Calculated properties

| crystal | space group | method | result |
|---|---|---|---|
| TaNS | R-3m | DFT-r2SCAN | volume of the conventional unit cell (hexagonal axes, Z = 6) 289.8 Å³ |
| ordered Sn₀.₅Ge₀.₅N | Ima2 | DFT-r2SCAN | volume of the conventional unit cell (16 atoms) 222.6 Å³ |
| In7AlSb8 | F-43m | r2SCAN+rVV10 | volume of the conventional unit cell 2170 Å³; number of formula units Z 4; volume per atom 33.91 Å³ |
| Co3AlCu3 | Imm2 | EAM (force field) | volume of the conventional unit cell 171.1 Å³; number of formula units Z 2; volume per atom 12.22 Å³ |
| AlZnBO₄ | I4̄ | r2SCAN+D4 | volume of the conventional unit cell 140.5 Å³; number of formula units Z 2 |
| BaMgO₂ (barium magnesium oxide) | P3₁21 | DFT-HSE06 | volume of the conventional unit cell (Z = 3) 202.8 Å³ |
| Li₄NCl | R3̄m | DFT-r2SCAN | volume of the conventional unit cell (hexagonal axes, 18 atoms) 224.3 Å³ |
| Ni₂Pt intermetallic | C2/m | DFT-r2SCAN | volume of the conventional unit cell 148.4 Å³; number of atoms in the cell 12 |